Simulation summary

r2SCAN meta-GGA gives LiDyIn2F6 [R3m, No. 160] (remark: 4f moments left out) a total magnetic moment of 0.00 μB per formula unit.

r²SCAN+U+rVV10 gives NaSnVCl6 [P-31c, No. 163] a magnetic moment per formula unit of 0.00 μB.

r2SCAN meta-GGA predicts that Ba2Zn3 [Fdd2] has a total magnetic moment of 0.00 μB per formula unit.

r2SCAN meta-GGA predicts that ScOsC2 [Cmcm, No. 63] has a total spin moment per formula unit of 0.27 μB.

r2SCAN meta-GGA predicts that K2Na3LiSb2 [P-4m2] has a net magnetic moment of 0.00 μB per formula unit.

r²SCAN0 predicts that Sr2Sc2(B2O5)(BO3)2 [P-1, No. 2] has a total spin moment per formula unit of 0.00 μB.

AM05 predicts that Fe4Ni [C2/m, No. 12] (remark: other calculations of this phase find no net moment) has a net magnetisation of 10.32 μB per formula unit.

r²SCAN+rVV10 gives CuBCl4 [P-42c, No. 112] a magnetic moment of 0.00 μB per formula unit.